First-principles data

r²SCAN gives BaZn9Al4 (I4/mcm) an absorptive part of the interband relative permittivity at 3 eV of 15 and an absorptive part of the interband relative permittivity at 5 eV of 3.6. r²SCAN predicts that InNi9Y2 (No. 65) has a ρλ along the worst axis of 17.4 ×10⁻¹⁶ Ω m² and a spin polarization P of the electric current of 10 %. r²SCAN predicts that Sc4CoRhCu2 (R-3m) has a 3d orbital population per Sc atom (occupied states) of 1.9, a band center ε_3d − EF of occupied Sc states of -2.01 eV, a 3d orbital population per Co atom (occupied states) of 7.9, a band center ε_3d − EF of occupied Co states of -1.90 eV, a 4d orbital population per Rh atom (occupied states) of 8.5 and a band center ε_4d − EF of occupied Rh states of -2.76 eV. LDA gives La2NiZnB (P4/mmm) a cell volume per atom of 21.2 A^3/atom. SevenNet-0 (machine-learned potential) gives TaPd7 (I4/mmm) (+1.5% biaxial strain in the (110) plane) a cell volume per atom of 15.8 A^3/atom. r2SCAN with HSE06's shift predicts that Si0.6B0.3Al0.1OxNy glass (N/(N+O) = 0.17) (remark: a learned potential made the glass) has a calculated Tauc optical gap of 5.741 eV and a refractive index at 633 nm of 1.577. r²SCAN predicts that Ni4TiZr2As4 (No. 6) has a ρλ along the worst axis of 105 ×10⁻¹⁶ Ω m². HSE06 gives TlKBr4 (No. 52) a calculated band gap of 3.13 eV. r²SCAN predicts that CrWV2 (No. 71) has a Vzz(Cr) of 1.22 ×10²¹ V/m², an electric field gradient asymmetry η at the chromium nucleus of 0.84, an absolute value of the nuclear quadrupole coupling constant of chromium of 4.44 MHz and a highest Cr NQR frequency of 2.47 MHz. r2SCAN+rVV10 predicts that SnHgRb2Se4 (No. 121) has a K/μ of 1.75, a longitudinal sound velocity vL of 2.78 km/s, a shear wave velocity of 1.58 km/s, an average speed of sound of 1.76 km/s, a Debye temperature (ΘD) of 168 K and a minimum lattice thermal conductivity of 0.34 W/(m·K). r²SCAN gives Sn2La3O (No. 62) a bulk modulus B of 52 GPa. r²SCAN predicts that shimazakiite-4O (dicalcium diborate) has an energy offset between the first and second valence bands of 0.00 eV.